* Rb₂InAcCl₆ [#14]: r2SCAN+rVV10 formation energy per atom -2.24 eV atom⁻¹
* wolframite-type ScNbO₄, 600 K: DFT-r2SCAN phononic part of the thermal conductivity 4.4 W m⁻¹ K⁻¹, κL (isotopically pure) 4.4 W m⁻¹ K⁻¹, lattice thermal conductivity of a polycrystal with 100 nm grains 3.7 W m⁻¹ K⁻¹, thermal diffusivity due to phonons 1.3 mm²/s, volumetric specific heat at constant volume 3.28 MJ/(m³ K), specific-heat-weighted anharmonic phonon linewidth in percent of frequency 4.3
* Zr₄Rh₅Ir [#12]: DFT-r2SCAN interband part of Im ε(ω) at a photon energy of 3 eV 21, interband part of Im ε(ω) at a photon energy of 5 eV 15
* Sr2MgMoO6 [Fm-3m]: DFT-r2SCAN average ε∞ 4.422, n∞ (orientational average) 2.103, extraordinary minus ordinary refractive index 0.000
* Ca₃TeSe₂ [#164]: r2SCAN+rVV10 C11 91.0 GPa, C12 24.7 GPa, C13 31.8 GPa, C33 84.2 GPa, C44 40.7 GPa, C14 9.5 GPa
* KSrScBr6 [P-31c]: r2SCAN+rVV10 calculated minimum direct band gap 3.77 eV
* amorphous silicon zirconium barium oxynitride (Si₀.₆₆Zr₀.₂₂Ba₀.₁₂O₀.₄₈₁N₀.₉₃₃): r2SCAN+rVV10 (remark: a learned potential made the glass) optical dielectric constant 4.19, static relative permittivity 12.7
* Y₂MgPd₄Ge₃ [#115]: DFT-r2SCAN atomic volume 18.6 Å^3/atom
* Cs3AlBi2 [P21/c], temperature: 300: r2SCAN+rVV10 maximum directional lattice thermal conductivity at 300 K from the Boltzmann transport equation with r2SCAN 0.26 W m⁻¹ K⁻¹, direction-averaged phonon thermal conductivity of the isotopically pure crystal at 300 K from the Boltzmann transport equation with r2SCAN 0.22 W m⁻¹ K⁻¹, four-phonon contribution to the total scattering rate of heat-carrying phonons at 300 K (BTE, r2SCAN) 13.7 %, Λ at κ_cum/κL = 0.5 (r2SCAN phonon BTE, 300 K) 10.1 nm, lattice thermal conductivity along the a axis at 300 K from the Boltzmann transport equation with r2SCAN 0.25 W m⁻¹ K⁻¹, lattice contribution to the thermal conductivity along b at 300 K (Boltzmann transport, r2SCAN meta-GGA) 0.20 W m⁻¹ K⁻¹
* ordered Pb₂CdSe₂.₅Te₀.₅ [#164], neutral missing lead atom (VPb) (site 2 of 2), 36 atoms per supercell: DFT-r2SCAN average outward breathing displacement of the defect's nearest neighbours 0.057 Å, maximum host-atom displacement 0.147 Å
* Sc₆RuTe₂ [#189]: DFT-r2SCAN L* (CIELAB colour) 71, CIELAB a* 10, colour coordinate b* 0.00, colour coordinate C* (CIELAB) 10
* RbK₂Ag₃C₆ [#12]: DFT-HSE06 electron band mass 0.61 m0
* YSc₃S₆ [#11]: DFT-r2SCAN specific heat at constant volume at 298 K 0.541 J/g·K
* NH₃BH₃ [#36]: r2SCAN+rVV10 u_rms(N) along a at 298 K 0.185 Å, root-mean-square displacement of nitrogen atoms along b at 298 K 0.182 Å, rms displacement of N along c at 298 K 0.201 Å, u_rms(H) along a at 298 K 0.271 Å, root-mean-square displacement of hydrogen atoms along b at 298 K 0.256 Å, rms displacement of H along c at 298 K 0.259 Å
* MnAu5Sb [P4/mmm]: DFT-r2SCAN avg. Bader vol. (Mn) 11.1 Å3, avg. Bader vol. (Au) 20.5 Å3, avg. Bader vol. (Sb) 22.8 Å3
* ordered ZrW₀.₅Mo₀.₅S₄ [#25], neutral interstitial fluorine atom (Fᵢ), 24 atoms per supercell: rVV10 (remark: doubtful: the cell, or its vacuum, may be too small for this result) density of states within about 0.4 eV of the Fermi energy 0.579 states/eV per atom
* La₄O₄Se₂S [#38]: DFT-r2SCAN static εr 24.0
* Nb₆Cr [#12], uniaxial [100] strain of +1%, laterally clamped: optB86b-vdW density of states within about 0.2 eV of the Fermi energy 1.291 states/eV per atom
* Ba₂Zn₃In₄Ge [#115]: DFT-r2SCAN reflectance dip wavelength 480 nm, reflectance at the dip minimum 55 %
* Mg₄Ru₂CuAg [#123], (2,2) superlattice: DFT-r2SCAN density of states within about 0.4 eV of the Fermi energy 0.457 states/eV per atom
* V2CrRu [P4/mmm]: DFT-r2SCAN vanadium 3d occupation number per atom 3.8, occupied V 3d band centre relative to EF -2.26 eV, chromium 3d occupation number per atom 5.2, occupied Cr 3d band centre relative to EF -2.03 eV, ruthenium 4d occupation number per atom 7.3, occupied Ru 4d band centre relative to EF -3.52 eV
* Cs₂KGaAs₂ [#72]: r2SCAN+rVV10 avg. Bader vol. (Cs) 41.5 Å3, avg. Bader vol. (K) 21.0 Å3, avg. Bader vol. (Ga) 17.0 Å3, avg. Bader vol. (As) 40.9 Å3
* Sr₃Zn₉In₂ [#71]: DFT-r2SCAN Drude plasma frequency 4.33 eV, rms band velocity at the Fermi level 5.85 ×10⁵ m/s, ρλ 16.7 ×10⁻¹⁶ Ω m², lowest free-carrier plasma energy 4.03 eV, maximum Drude plasma frequency 4.65 eV, best-axis ρλ 15.2 ×10⁻¹⁶ Ω m²
* BaHgPaBr₆ [#163]: DFT-HSE06 calculated band gap Eg 2.76 eV